hexagonal BaZnBO3F [#174] by r²SCAN => hydrostatic piezoelectric coefficient 0.0 pC/N, largest piezoelectric shear coefficient 6.4 pC/N, largest coupling of a shear thickness vibration 2.0 %